DFT results

crystal & space group & method & result \\
\hline
Fr$_8$CmO$_6$ & P-1 & r2SCAN+rVV10 & shortest Cm–O bond length 2.13 Å; shortest Fr–O distance 2.66 Å \\
TaAl3 & I4/mmm & r2SCAN & minimum Al–Al interatomic distance 2.74 Å; shortest Ta–Al distance 2.74 Å \\
CuNi$_2$La & R3m & r2SCAN & minimum Ni–Ni interatomic distance 2.39 Å; shortest Ni–Cu distance 2.42 Å; shortest La–Ni distance 2.77 Å \\
Sn$_3$PtY & Cmmm & r2SCAN & shortest Pt–Sn distance 2.54 Å; shortest Y–Pt distance 3.42 Å \\
YAu2Ga2 & I4/mmm & r2SCAN & minimum Ga–Ga interatomic distance 2.40 Å; shortest Au–Ga distance 2.57 Å; shortest Y–Ga distance 3.33 Å \\
TiCr$_2$Rb$_2$Se$_6$ & C2/m & r2SCAN+rVV10 & shortest Cr–Se distance 2.54 Å; shortest Ti–Se distance 2.56 Å; shortest Rb–Se distance 3.36 Å \\
BaFeSi4O10 & P21212 & r2SCAN+U & shortest Si–O distance 1.58 Å; shortest Fe–O distance 1.95 Å; shortest Ba–O distance 2.74 Å \\
AgTl$_2$K$_3$Cl$_6$ & C2/m & r2SCAN+rVV10 & shortest Ag–Cl distance 2.81 Å; shortest K–Cl distance 3.03 Å; shortest Tl–Cl distance 3.14 Å \\
Cu$_2$MgBa & R-3m & r2SCAN & shortest Mg–Cu distance 2.64 Å; shortest Ba–Cu distance 3.12 Å \\
LiPb2CeS4 & P2/m & r2SCAN & shortest Li–S distance 2.79 Å; shortest Ce–S distance 2.82 Å; shortest Pb–S distance 2.96 Å \\
SnAg$_3$Y$_2$Se$_6$ & C2/m & r2SCAN & shortest Ag–Se distance 2.82 Å; shortest Y–Se distance 2.86 Å; shortest Sn–Se distance 2.87 Å \\
BaLi$_2$CsCl$_5$ & P4/mmm & r2SCAN+rVV10 & shortest Li–Cl distance 2.30 Å; shortest Ba–Cl distance 3.13 Å; shortest Cs–Cl distance 3.53 Å \\
Np2Tc3Ge4 & P21/c & r2SCAN & shortest Tc–Ge distance 2.52 Å; shortest Np–Tc distance 2.96 Å \\
stetindite (cerium(IV) silicate) & - & r2SCAN & shortest Si–O distance 1.63 Å; shortest Ce–O distance 2.30 Å \\
HgSb$_4$Se$_7$ & P-3m1 & r2SCAN+rVV10 & shortest Sb–Se distance 2.79 Å; shortest Hg–Se distance 2.84 Å \\
BiBaLi & P6$_3$/mmc & r2SCAN+rVV10 & shortest Li–Bi distance 2.88 Å; shortest Li–Ba distance 3.68 Å \\
AgAsOS & P2$_1$ & r2SCAN & shortest As–O distance 1.79 Å; shortest As–S distance 2.26 Å; shortest Ag–S distance 2.46 Å \\
Pd$_4$NiV & C2/m & r2SCAN & shortest Ni–Pd distance 2.66 Å; shortest V–Pd distance 2.67 Å \\
Cr$_3$Bi$_2$O$_8$ & P6$_3$mc & r2SCAN+U & shortest Cr–O distance 1.94 Å; shortest Bi–O distance 2.09 Å \\
Ba2CuUO6 & I4/m & r2SCAN+U & shortest Cu–O distance 1.99 Å; shortest U–O distance 2.03 Å; shortest Ba–O distance 2.89 Å \\
InLaCa$_2$O & P4/mmm & r2SCAN & shortest Ca–O distance 2.44 Å; shortest La–O distance 2.54 Å; shortest La–In distance 3.46 Å \\
Bi$_2$InAc & P4/mmm & r2SCAN+rVV10 & shortest Ac–Bi distance 3.50 Å; shortest In–Bi distance 3.50 Å \\
Pu$_2$CaBr$_6$ & C2/m & r2SCAN+rVV10 & shortest Ca–Br distance 2.88 Å; shortest Pu–Br distance 2.98 Å \\
CeRbF$_5$ & C2/c & r2SCAN & shortest Ce–F distance 2.15 Å; shortest Rb–F distance 2.81 Å \\
C4H5AgN2 & P21/c & r2SCAN+rVV10 & shortest C–H distance 1.08 Å; shortest C–N distance 1.34 Å; shortest Ag–N distance 2.06 Å \\
PuPdBaSe$_3$ & Cmcm & r2SCAN+rVV10 & shortest Pd–Se distance 2.55 Å; shortest Pu–Se distance 2.82 Å; shortest Ba–Se distance 3.23 Å \\
Ta$_4$GeB$_3$ & P6$_3$/mmc & r2SCAN & shortest Ta–B distance 2.23 Å; shortest Ta–Ge distance 2.71 Å \\
IrLaCa$_2$ & Amm2 & r2SCAN+rVV10 & shortest La–Ir distance 2.90 Å; shortest Ca–Ir distance 2.93 Å \\
Rb$_2$Fe$_2$O$_9$As$_2$ & Pnma & r2SCAN+U & shortest As–O distance 1.65 Å; shortest Fe–O distance 1.92 Å; shortest Rb–O distance 2.70 Å \\
Al$_{12}$Tc & Im-3 & r2SCAN & shortest Tc–Al distance 2.69 Å \\
PuLa$_3$Rb$_4$Se$_8$ & R-3m & r2SCAN+rVV10 & shortest Pu–Se distance 2.97 Å; shortest La–Se distance 3.02 Å; shortest Rb–Se distance 3.44 Å \\
AlRhRuGe & F-43m & r2SCAN & shortest Rh–Al distance 2.59 Å; shortest Ru–Al distance 2.59 Å; shortest Ru–Ge distance 2.59 Å \\